* MoPdSe4 in P21/c: DFT-HSE06 calculated E_gap 0.00 eV